Calculated properties

According to r2SCAN+rVV10 with HSE06 band edges, Pnma YF3(010) on P42/mnm MgF2(110) has a valence band offset E_v(YF3) − E_v(MgF2) of -0.157 eV and a conduction band offset E_c(YF3) − E_c(MgF2) of 0.526 eV.
According to r2SCAN+rVV10 with HSE06 band edges, the tetragonal Zn3P2(101)/hexagonal SrIn2P2(0001) heterojunction has a valence band offset E_v(Zn3P2) − E_v(SrIn2P2) of -0.258 eV and a conduction band offset E_c(Zn3P2) − E_c(SrIn2P2) of -0.0893 eV.
At the r2SCAN+rVV10 with HSE06 band edges level, Fm-3m MnS(100) on I41/a CaWO4(001) shows a valence band offset E_v(MnS) − E_v(CaWO4) of 3.67 eV and a conduction band offset E_c(MnS) − E_c(CaWO4) of 0.91 eV.
At the r2SCAN+rVV10 with HSE06 band edges level, the B1 MgO(100)/tetragonal Ba3In2O6(001) heterojunction shows a valence band offset E_v(MgO) − E_v(Ba3In2O6) of 0.10 eV and a conduction band offset E_c(MgO) − E_c(Ba3In2O6) of 4.68 eV.
According to r2SCAN+rVV10 with dielectric-dependent hybrid r2SCAN band edges, the tetragonal AlInP2(001) [zincblende (100)]/tetragonal ZnSiAs2(100) heterojunction, fit 4 (remark: not checked against measurements) has a valence band offset E_v(AlInP2) − E_v(ZnSiAs2) of -0.60 eV and a conduction band offset E_c(AlInP2) − E_c(ZnSiAs2) of 0.00 eV.
At the r2SCAN+rVV10 with HSE06 band edges level, F-43m GaAs(110) on Fm-3m CrN(100) shows a valence band offset E_v(GaAs) − E_v(CrN) of 0.27 eV and a conduction band offset E_c(GaAs) − E_c(CrN) of -0.04 eV.
According to r2SCAN+rVV10 with HSE06 band edges, Fd-3m MgAl2O4(111) on Pbcm CaNb2O4(010) has a valence band offset E_v(MgAl2O4) − E_v(CaNb2O4) of -3.35 eV and a conduction band offset E_c(MgAl2O4) − E_c(CaNb2O4) of 1.83 eV.
At the r2SCAN+rVV10 with HSE06 band edges level, the hexagonal BN(0001)/hexagonal LaSeF(0001) heterojunction shows a valence band offset E_v(BN) − E_v(LaSeF) of -1.88 eV and a conduction band offset E_c(BN) − E_c(LaSeF) of 1.19 eV.
At the r2SCAN+rVV10 with HSE06 band edges level, the ilmenite-type CaSnO3(01-12)/trigonal Hf2N2S(0001) heterojunction shows a valence band offset E_v(CaSnO3) − E_v(Hf2N2S) of -2.71 eV and a conduction band offset E_c(CaSnO3) − E_c(Hf2N2S) of 0.340 eV.
According to r2SCAN+rVV10 with HSE06 band edges, the trigonal Li2ZrF6(10-10)/SiO2(100) [P4_12_12] heterojunction has a valence band offset E_v(Li2ZrF6) − E_v(SiO2) of -2.56 eV and a conduction band offset E_c(Li2ZrF6) − E_c(SiO2) of -1.13 eV.
According to r2SCAN+rVV10 with HSE06 band edges, the hexagonal WS2(0001)/orthorhombic YCrO3(110) heterojunction has a valence band offset E_v(WS2) − E_v(YCrO3) of 1.41 eV and a conduction band offset E_c(WS2) − E_c(YCrO3) of -1.52 eV.
According to r2SCAN+rVV10 with HSE06 band edges, the cubic ZnTe(110)/tetragonal InGaAs2(112) [zincblende (110)] heterojunction, fit 2 (remark: not checked against measurements) has a valence band offset E_v(ZnTe) − E_v(InGaAs2) of -0.26 eV and a conduction band offset E_c(ZnTe) − E_c(InGaAs2) of 1.21 eV.
According to r2SCAN+rVV10 with HSE06 band edges, F-43m BAs(110) on R-3m KTbS2(10-14) (remark: 4f levels left out) has a valence band offset E_v(BAs) − E_v(KTbS2) of 0.691 eV and a conduction band offset E_c(BAs) − E_c(KTbS2) of -0.695 eV.
At the r2SCAN+rVV10 with HSE06 band edges level, the cubic SrF2(111)/orthorhombic Cu2ZnSiS4(010) heterojunction shows a valence band offset E_v(SrF2) − E_v(Cu2ZnSiS4) of -3.84 eV and a conduction band offset E_c(SrF2) − E_c(Cu2ZnSiS4) of 2.53 eV.
According to r2SCAN+rVV10 with HSE06 band edges, the tetragonal ZnSnAs2(110)/tetragonal BaTiO3(110) heterojunction has a valence band offset E_v(ZnSnAs2) − E_v(BaTiO3) of 3.22 eV and a conduction band offset E_c(ZnSnAs2) − E_c(BaTiO3) of 0.577 eV.
According to r2SCAN+rVV10 with HSE06 band edges, the cubic PbSe(100)/cubic CdS(110) heterojunction has a valence band offset E_v(PbSe) − E_v(CdS) of 1.51 eV.
According to r2SCAN+rVV10 with HSE06 band edges, the rhombohedral SnSb2Te4(0001)/cubic AlP(110) heterojunction has a valence band offset E_v(SnSb2Te4) − E_v(AlP) of 0.79 eV and a conduction band offset E_c(SnSb2Te4) − E_c(AlP) of -1.26 eV.
According to r2SCAN+rVV10 with HSE06 band edges, the hexagonal GaS(0001)/trigonal MgO2H2(0001) heterojunction has a valence band offset E_v(GaS) − E_v(MgO2H2) of -0.451 eV and a conduction band offset E_c(GaS) − E_c(MgO2H2) of -4.72 eV.
At the r2SCAN+rVV10 with HSE06 band edges level, Cmc21 Rb2S3(010) on Cm AlGa3N4(010) [wurtzite (11-20)] shows a valence band offset E_v(Rb2S3) − E_v(AlGa3N4) of 1.20 eV and a conduction band offset E_c(Rb2S3) − E_c(AlGa3N4) of -0.137 eV.
According to r2SCAN+rVV10 with HSE06 band edges, the trigonal BaMg2Sb2(0001)/tetragonal CuGaSe2(110) heterojunction has a valence band offset E_v(BaMg2Sb2) − E_v(CuGaSe2) of 0.369 eV and a conduction band offset E_c(BaMg2Sb2) − E_c(CuGaSe2) of 0.171 eV.
At the r2SCAN+rVV10 with HSE06 band edges level, P-31m BaSb2O6(11-20) on I4/mmm Ba2SnO4(001) shows a valence band offset E_v(BaSb2O6) − E_v(Ba2SnO4) of -0.92 eV and a conduction band offset E_c(BaSb2O6) − E_c(Ba2SnO4) of -0.48 eV.
At the r2SCAN+rVV10 with HSE06 band edges level, the tetragonal Zr3GeO8(001)/cubic C(100) heterojunction shows a valence band offset E_v(Zr3GeO8) − E_v(C) of -2.88 eV and a conduction band offset E_c(Zr3GeO8) − E_c(C) of -2.47 eV.
At the r2SCAN+rVV10 with HSE06 band edges level, the rhombohedral CdCl2(0001)/cubic CeO2(111) heterojunction shows a valence band offset E_v(CdCl2) − E_v(CeO2) of -2.02 eV and a conduction band offset E_c(CdCl2) − E_c(CeO2) of -0.638 eV.
According to r2SCAN+rVV10 with HSE06 band edges, the trigonal CaO2H2(0001)/trigonal MgO2H2(0001) heterojunction has a valence band offset E_v(CaO2H2) − E_v(MgO2H2) of -0.129 eV and a conduction band offset E_c(CaO2H2) − E_c(MgO2H2) of -0.529 eV.